Calculated properties

r2SCAN+rVV10 run on orthorhombic Ge1 Hg1 Se4 Sr1 [Ama2] finished: conventional cell volume = 777.6 Å³, number of atoms in the cell = 28, volume per atom = 27.77 Å³
LDA run on tetragonal Nb2 Pd1 Pt1 [P4/mmm] finished: unit cell volume (Z = 1) = 62.64 Å³
LDA run on tetragonal Ag1 Bi2 In2 [I4mm] finished: cell volume = 250.5 Å³, number of formula units Z = 2
PBEsol run on orthorhombic C3 Ge10 Pb1 [Imm2] finished: cell volume V (Z = 2) = 534.5 Å³
HSE06 run on tetragonal As4 Be2 Ge1 Si1 [I-4] finished: volume of the unit cell = 307.6 Å³, number of formula units Z = 2, volume per atom = 19.23 Å³
PBE run on tetragonal Cu1 O4 Sn3 [P4/mmm] finished: cell volume V (Z = 1) = 139.7 Å³
PBE run on cubic Al1 Ga1 Pt1 [F-43m] finished: unit cell volume (12 atoms) = 212.8 Å³, volume per atom = 17.73 Å³
r²SCAN run on CrTi3O8 [Cmmm] finished: volume of the unit cell (Z = 2) = 243.8 Å³
PET-OMat-S (machine-learned potential) run on monoclinic Al1 As2 B1 Ga2 N2 [Pm] finished: unit cell volume = 120.6 Å³, number of atoms in the cell = 8, volume per atom = 15.08 Å³
PBE run on tetragonal Hf2 Mn1 Ni1 [P4/mmm] finished: volume of the conventional unit cell = 63.68 Å³, number of atoms in the cell = 4, volume per atom = 15.92 Å³
MACE-MPA-0+D3(BJ) (machine-learned potential) run on tetragonal Ga1 Nb1 O6 Pb2 [I4/m] finished: cell volume V (20 atoms) = 256.2 Å³
PET-MAD-S 1.6 (machine-learned potential) run on SrPt2As2 [P4/nmm] finished: conventional cell volume (Z = 2) = 200.4 Å³